Calculated properties

## MoPd5Pt2 in Pbam
r²SCAN results
reflectance (λ = 450 nm): 70 %
reflectance (λ = 550 nm): 73 %
reflectance (λ = 633 nm): 74 %
reflectance (λ = 650 nm): 75 %

## Ag₂Sn₃Se₄ in C2/m, No. 12, (001) slab, Ag termination above Se
r2SCAN+rVV10 results
average surface stress (fxx + fyy)/2 (positive in tension): -0.3 N/m

## CrVO4-type indium phosphate in Cmcm, No. 63, CB electrons
HSE06+SOC results
thermopower S with 1e+18 carriers/cm³ at 600 K: -460 μV/K
thermopower S with 1e+19 carriers/cm³ at 600 K: -266 μV/K
thermopower S with 1e+20 carriers/cm³ at 600 K: -101 μV/K

## CsLaS₂ in R-3m, No. 166
r2SCAN+rVV10 results
F_vib(50 K): 25 meV atom⁻¹
F_vib(100 K): 19 meV atom⁻¹
F_vib(200 K): -5 meV atom⁻¹
F_vib(298 K): -41 meV atom⁻¹
F_vib(600 K): -194 meV atom⁻¹
F_vib(1000 K): -456 meV atom⁻¹